Simulation summary

formula & space group & theory & remark & result \\
\hline
AgSb3S6 & P21/m & r²SCAN & - & unit cell volume 476.8 Å³; number of atoms in the cell 20 \\
NSiTaZr & #160 & PET-OMat-S (machine-learned potential) & doubtful: it relaxed to a cell whose proportions differ from the given one's by over 8% & volume of the conventional unit cell (hexagonal axes) 176.6 Å³; number of formula units Z 3; volume per atom 14.72 Å³ \\
Ba₂GeZn & #160 & optB86b-vdW & - & unit cell volume (hexagonal axes, Z = 3) 440.8 Å³ \\
Cu₂InMn & #225 & r²SCAN & - & cell volume (Z = 4) 235.4 Å³; volume per atom 14.71 Å³ \\